Calculated properties

[PBEsol] tetragonal LaRbF4 [P4/mmm, No. 123]: volume of the conventional unit cell (Z = 1) = 107.6 Å³
[LDA] tetragonal Pb2SSe [P4/mmm, No. 123]: cell volume V = 105.5 Å³, number of formula units Z = 1
[r²SCAN] orthorhombic HfAg2S3 [Cmce, No. 64]: cell volume = 975.8 Å³, number of atoms in the cell = 48
[HSE06] monoclinic Na2GeSi3P6 [C2, No. 5]: cell volume = 2045 Å³, number of formula units Z = 8
[r²SCAN] Al2Mo2AgCu3 [P4mm]: unit cell volume (Z = 1) = 111.7 Å³
[r²SCAN] Cd8S5SeTe2 [P2/m]: unit-cell volume = 362.7 Å³, number of atoms in the cell = 16
[r2SCAN+rVV10] monoclinic HgTeCl [C2/m, No. 12]: unit-cell volume (12 atoms) = 372.4 Å³, volume per atom = 31.03 Å³
[PBEsol] KGeH3 [P21/m]: volume of the unit cell (Z = 2) = 159.6 Å³
[PBE] orthorhombic ordered PbHf0.5Ti0.5Se3 [Pmm2, No. 25]: cell volume = 301.1 Å³, number of atoms in the cell = 10
[r2SCAN+rVV10] trigonal Nb4Li5SbF30 [P3, No. 143]: unit-cell volume = 478.8 Å³, number of formula units Z = 1
[MS-B86bl] hexagonal gallium(III) phosphide [P63/mmc, No. 194]: volume of the conventional unit cell = 67.21 Å³, number of formula units Z = 2, volume per atom = 16.80 Å³
[r2SCAN+D4] quartz-type aluminium arsenate: volume of the unit cell = 241.7 Å³, number of formula units Z = 3
[PBEsol] BCT-zinc(II) oxide: volume of the conventional unit cell = 99.27 Å³, number of atoms in the cell = 8, volume per atom = 12.41 Å³
[MACE-MPA-0 (machine-learned potential)] rhombohedral AgLiF2 [R-3m, No. 166]: unit cell volume (hexagonal axes, 12 atoms) = 152.0 Å³, volume per atom = 12.67 Å³
[r2SCAN+U] trigonal UCaRbCl6 [P-31c, No. 163]: unit-cell volume (Z = 2) = 633.2 Å³
[r²SCAN] NbRuIrZn [F-43m]: unit cell volume (16 atoms) = 234.7 Å³, volume per atom = 14.67 Å³